Computed values

Zn3Ag4Sc2 (Fmmm, No. 69) | DFT (r2SCAN) | formation energy from the elements: -0.28 eV per atom
LaPdCu (P-62m) | DFT (r2SCAN) | formation energy from the elements: -0.53 eV per atom
Pb2TiLiO6 (R3, No. 146) | DFT (r2SCAN) | formation energy from the elements: -1.88 eV per atom
Bi3AgO6 (P2/m, No. 10) | DFT (r2SCAN) | formation energy from the elements: -0.97 eV per atom